DFT results

Task: estimate the r2SCAN meta-GGA result for Nb4GaC2As (space group P-6m2).
Answer: CIE L* 77, CIELAB a* -3, b* (CIELAB color) 1 and chroma in the CIE L*a*b* colour space 3

Q: What does r2SCAN meta-GGA give for Ba2Pd6SnSb (space group C2/m, No. 12)?
A: The CIE L* is 76, the CIELAB a* is 2, the b* (CIELAB color) is -3 and the chroma in the CIE L*a*b* colour space is 4.

Task: estimate the r2SCAN meta-GGA result for HfNb2Mn (space group Immm).
Answer: CIE L* 82, CIELAB a* -1, b* (CIELAB color) -1 and chroma in the CIE L*a*b* colour space 2

Q: What does r2SCAN meta-GGA give for Ti2ZnSn (space group I4/mmm, No. 139)?
A: The CIE L* is 75, the CIELAB a* is 0.00, the b* (CIELAB color) is 3 and the chroma in the CIE L*a*b* colour space is 3.

Task: estimate the r2SCAN meta-GGA result for LaSc2Ag (space group P4/mmm).
Answer: CIE L* 82, CIELAB a* -4, b* (CIELAB color) -1 and chroma in the CIE L*a*b* colour space 4

Task: estimate the r2SCAN meta-GGA result for Ba5AuZn4 (space group P4/mmm).
Answer: CIE L* 79, CIELAB a* -5, b* (CIELAB color) -5 and chroma in the CIE L*a*b* colour space 7

Q: What does r2SCAN meta-GGA give for Ca2PtGe (space group P21/m)?
A: The CIE L* is 72, the CIELAB a* is 0.00, the b* (CIELAB color) is 16 and the chroma in the CIE L*a*b* colour space is 16.

Q: What does r2SCAN meta-GGA give for Au6ZnGa2 (space group C2/m, No. 12)?
A: The CIE L* is 91, the CIELAB a* is 0.00, the b* (CIELAB color) is 5 and the chroma in the CIE L*a*b* colour space is 5.

Task: estimate the r2SCAN meta-GGA result for Sr4Cu3Au (space group Pmm2, No. 25).
Answer: CIE L* 82, CIELAB a* -4, b* (CIELAB color) 11 and chroma in the CIE L*a*b* colour space 12

Task: estimate the r2SCAN meta-GGA result for Co4Ga3Ge (space group P4/mmm, No. 123).
Answer: CIE L* 73, CIELAB a* 0.00, b* (CIELAB color) 3 and chroma in the CIE L*a*b* colour space 3

Q: What does r2SCAN meta-GGA give for SrCu5Si2 (space group Immm, No. 71)?
A: The CIE L* is 79, the CIELAB a* is 6, the b* (CIELAB color) is 18 and the chroma in the CIE L*a*b* colour space is 19.

Q: What does r2SCAN meta-GGA give for CaAu8 (space group I4/mmm, No. 139)?
A: The CIE L* is 86, the CIELAB a* is 0.00, the b* (CIELAB color) is 22 and the chroma in the CIE L*a*b* colour space is 22.

Q: What does r2SCAN meta-GGA give for YAu2Zn9 (space group I41/amd)?
A: The CIE L* is 84, the CIELAB a* is 1, the b* (CIELAB color) is 0.00 and the chroma in the CIE L*a*b* colour space is 1.

Task: estimate the r2SCAN meta-GGA result for Ba2Pt4GaSb3 (space group P-4m2, No. 115).
Answer: CIE L* 76, CIELAB a* -2, b* (CIELAB color) 13 and chroma in the CIE L*a*b* colour space 13

Q: What does r2SCAN meta-GGA give for HfTiC2 (space group R-3m, No. 166)?
A: The CIE L* is 72, the CIELAB a* is 1, the b* (CIELAB color) is 3 and the chroma in the CIE L*a*b* colour space is 3.

Task: estimate the r2SCAN meta-GGA result for Rh3PdB2 (space group C2/m, No. 12).
Answer: CIE L* 80, CIELAB a* 2, b* (CIELAB color) 7 and chroma in the CIE L*a*b* colour space 7

Task: estimate the r2SCAN meta-GGA result for Zr3Ag4Zn2 (space group Cccm, No. 66).
Answer: CIE L* 85, CIELAB a* -1, b* (CIELAB color) 3 and chroma in the CIE L*a*b* colour space 3

Task: estimate the r2SCAN meta-GGA result for Co2VGa (space group Fm-3m).
Answer: CIE L* 85, CIELAB a* 0.00, b* (CIELAB color) 1 and chroma in the CIE L*a*b* colour space 1

Q: What does r2SCAN meta-GGA give for Sc2Hf2Zr5 (space group C2/m, No. 12)?
A: The CIE L* is 78, the CIELAB a* is 3, the b* (CIELAB color) is 4 and the chroma in the CIE L*a*b* colour space is 5.

Task: estimate the r2SCAN meta-GGA result for CaMg3In2 (space group C2/m, No. 12).
Answer: CIE L* 87, CIELAB a* 0.00, b* (CIELAB color) -1 and chroma in the CIE L*a*b* colour space 1

Task: estimate the r2SCAN meta-GGA result for YOsB4 (space group Pbam, No. 55).
Answer: CIE L* 69, CIELAB a* 0.00, b* (CIELAB color) -2 and chroma in the CIE L*a*b* colour space 2

Task: estimate the r2SCAN meta-GGA result for ScRu4Sn3 (space group I4/mmm, No. 139).
Answer: CIE L* 74, CIELAB a* 0.00, b* (CIELAB color) 4 and chroma in the CIE L*a*b* colour space 4

Task: estimate the r2SCAN meta-GGA result for NiPdZn2 (space group Fm-3m, No. 225).
Answer: CIE L* 79, CIELAB a* -7, b* (CIELAB color) -1 and chroma in the CIE L*a*b* colour space 7

Task: estimate the r2SCAN meta-GGA result for Ba2Rh2In (space group Immm, No. 71).
Answer: CIE L* 75, CIELAB a* 1, b* (CIELAB color) -3 and chroma in the CIE L*a*b* colour space 4

Q: What does r2SCAN meta-GGA give for beta-V4As3?
A: The CIE L* is 74, the CIELAB a* is 0.00, the b* (CIELAB color) is 3 and the chroma in the CIE L*a*b* colour space is 3.

Q: What does r2SCAN meta-GGA give for ScZrPd2Zn2 (space group P-3m1)?
A: The CIE L* is 78, the CIELAB a* is -4, the b* (CIELAB color) is 4 and the chroma in the CIE L*a*b* colour space is 6.

Q: What does r2SCAN meta-GGA give for LaPaPt2Ge2 (space group P-3m1, No. 164)?
A: The CIE L* is 71, the CIELAB a* is 2, the b* (CIELAB color) is -3 and the chroma in the CIE L*a*b* colour space is 4.

Q: What does r2SCAN meta-GGA give for Sc2Pd3Cu2 (space group C2/m, No. 12)?
A: The CIE L* is 74, the CIELAB a* is 2, the b* (CIELAB color) is 1 and the chroma in the CIE L*a*b* colour space is 2.

Q: What does r2SCAN meta-GGA give for CaGa5 (space group I4/mmm)?
A: The CIE L* is 82, the CIELAB a* is 0.00, the b* (CIELAB color) is 0.00 and the chroma in the CIE L*a*b* colour space is 0.00.

Task: estimate the r2SCAN meta-GGA result for La3Ni2Sn7 (space group Cmmm, No. 65).
Answer: CIE L* 78, CIELAB a* 2, b* (CIELAB color) -1 and chroma in the CIE L*a*b* colour space 2

Q: What does r2SCAN meta-GGA give for Ti4CrTc5 (space group P4/mmm, No. 123)?
A: The CIE L* is 79, the CIELAB a* is 2, the b* (CIELAB color) is -2 and the chroma in the CIE L*a*b* colour space is 2.

Task: estimate the r2SCAN meta-GGA result for ScMgRh2 (space group Fm-3m).
Answer: CIE L* 77, CIELAB a* -3, b* (CIELAB color) 6 and chroma in the CIE L*a*b* colour space 7